Simulation summary

Formula; Symmetry; Method; Result
LaPaC2; R-3m; r2SCAN+rVV10; "unit cell volume (hexagonal axes) 217.7 Å³; number of atoms in the cell 12"
Fe3Rh; P4/mmm; DFT (r2SCAN); unit cell volume (4 atoms) 50.48 Å³